{"compound": "NaCuBe2As2", "space_group": "R-3m", "method": "HSE06+D3", "energy of formation [eV per atom]": -0.22}